DFT results

tetragonal manganese zirconium niobium oxide (MnZrNbO$_6$) in P4$_2$nm
functional: r2SCAN+U
hull distance: 55 meV atom⁻¹
ρ: 5.25 g/cc

orthorhombic hafnium zirconium gallium nitride (Hf$_2$ZrGaN) in Cmcm
functional: r2SCAN
ρ: 10.65 g/cc
formation energy ΔE$_{cp}$ relative to the most competing phases: 5 meV atom⁻¹
atomization energy per atom: 6.35 eV atom⁻¹
DOS at the Fermi level: 0.49 per eV per atom

amorphous Ca$_{70}$Ti$_{30}$ alloy
functional: r2SCAN
remark: a learned potential made the glass; the alloy has partly unmixed; this method failed its lab check
sum of electronic and vibrational thermal conductivities at room temperature: 6.56 W/m·K
κ$_e$ at room temperature: 6.14 W/m·K
lattice thermal conductivity κ$_L$ at room temperature: 0.41 W/m·K

C11H12ClNO3 in P-1
functional: r2SCAN+rVV10 shifted to the HSE06 gap
RI at 589 nm (vibration direction 46° from b): 1.60
RI at 589 nm (vibration direction 48° from b): 1.84
refractive index (589 nm, 34° from c): 1.96

HfS2 in P21/m
functional: r2SCAN
computed smallest direct gap: 1.72 eV
computed band gap with SOC: 1.47 eV
lab value: HfS2 (P-3m1): band gap 1.9 eV

tetragonal ordered MnAl$_{0.75}$In$_{0.25}$ in I4/mmm
functional: RPA@PBEsol
remark: doubtful: it includes the strain energy of another functional's geometry
formation energy per atom: -0.14 eV atom⁻¹

tetragonal Y-Cu-Al compound YCu$_8$Al$_4$ in I4/mmm
functional: r2SCAN
λ at the reflectance dip: 450 nm
reflectance at the dip: 49 %

rhombohedral LaOF in R-3m, F vacancy, in the growth that favours it most
functional: r2SCAN with HSE06 band edges
energy of formation for net charge +1 with the electron chemical potential at the VBM: -4.09 eV
energy of formation for net charge -1 with the electron chemical potential at the VBM: 5.49 eV

cubic vanadium cobalt boride (V$_3$Co$_{20}$B$_6$) in Fm$\bar{3}$m
functional: r2SCAN
root-mean-square displacement of V along one axis at 298 K: 0.074 angstrom
root-mean-square displacement of Co along one axis at 298 K: 0.060 angstrom
root-mean-square displacement of B along one axis at 298 K: 0.070 angstrom

rhombohedral cobalt rhodium bromide (CoRhBr$_6$) in R$\bar{3}$
functional: HSE06
magnetic moment: 0.50 μB per atom

rhombohedral zinc indium aluminum selenide (Zn$_3$InAlSe$_6$) in R3
functional: HSE06
optical dielectric constant: 6.02
RI: 2.45
birefringence Δn: 0.034
sub-bandgap reflectance: 0.177
electronic polarizability volume: 40.0 Å³ per formula unit

monoclinic Ca3 Cl2 S2 in C2/m
functional: r2SCAN+rVV10 shifted to the HSE06 gap
refractive index (589 nm, 39° from c): 1.88
real part of the refractive index at 589 nm with the electric field 26° off the a axis: 1.94
n (E ∥ b, λ = 589 nm): 1.96

rhombohedral Ta-Co-Cu compound Ta$_2$Co$_3$Cu in R$\bar{3}$m
functional: r2SCAN
density of states within about 0.2 eV of the Fermi energy: 0.899 states/eV per atom

Y2Ni3AuSn4 in P-4m2
functional: r2SCAN
L* value: 74
CIELAB a*: -1
b* value: 2
CIELAB chroma C*: 3

a-As$_5$Sb$_{31}$Te$_{64}$ (at.%)
functional: r2SCAN with HSE06's shift
remark: a learned potential made the glass; this method failed a lab check: Tauc gap, between like materials
computed Tauc band gap: 0.545 eV

orthorhombic Sr-Tl-Pb compound Sr$_3$Tl$_2$Pb in Cmmm
functional: r2SCAN
Fermi-level DOS including spin-orbit effects: 0.46 per eV per atom

rhombohedral cesium osmium fluoride (CsOsF$_6$) in R$\bar{3}$m
functional: r2SCAN with spin–orbit coupling
MAE per unit volume: -4.47 MJ/m³
magnetocrystalline anisotropy energy: -4.2 meV per magnetic atom

FeCo6Ge in P-6m2
functional: r2SCAN
plasma frequency: 4.58 eV
RMS Fermi velocity: 2.95 ×10⁵ m/s
product of resistivity and mean free path: 10.9 ×10⁻¹⁶ Ω m²
ω$_p$,min: 4.30 eV
maximum plasma frequency: 5.10 eV
ρ × λ (best axis): 8.84 ×10⁻¹⁶ Ω m²

monoclinic C1 Li2 Mn1 O7 S1 in P2$_1$/m
functional: HSE06
computed E$_g$: 5.80 eV

monoclinic Ba-Ag-Sn compound Ba$_3$AgSn in P2$_1$/m
functional: r2SCAN
Fermi-level DOS including spin-orbit effects: 0.43 per eV per atom

Mn2Pd5Au5 in C2/m
functional: r2SCAN
magnetic moment: 0.78 μB per atom

CsCl-type RuAl
functional: r2SCAN with the coupling to phonons
γ (r2SCAN, with SOC correction if any): 5.04 mJ/(mol K²)

orthorhombic Y-Au-Zn compound Y$_6$Au$_5$Zn in Cmmm
functional: r2SCAN
plasma frequency: 3.88 eV
RMS Fermi velocity: 5.01 ×10⁵ m/s
product of resistivity and mean free path: 17.6 ×10⁻¹⁶ Ω m²
ω$_p$,min: 3.79 eV
maximum plasma frequency: 4.00 eV
ρ × λ (best axis): 17.2 ×10⁻¹⁶ Ω m²

orthorhombic Ba3 Ge1 O1 in Imma
functional: r2SCAN+rVV10
linear strain along a (%) per 1% increase in volume: 0.34
Δb/b (%) per 1% ΔV/V: 0.40
percentage change in lattice constant c for a volume change of 1%: 0.26